DFT results

* ZnSiN2 in R-3m: DFT (r2SCAN) unit cell volume (hexagonal axes, 12 atoms) 152.1 Å³
* GaBP2 in R3m, #160: PET-OMat-S (machine-learned potential) volume of the unit cell (hexagonal axes, Z = 3) 192.6 Å³, volume per atom 16.05 Å³
* InCu2PSe4 in I-42m: WC unit cell volume (Z = 2) 375.3 Å³
* Zr11Os4 in Fm-3m: DFT (r2SCAN) volume of the unit cell (120 atoms) 2446 Å³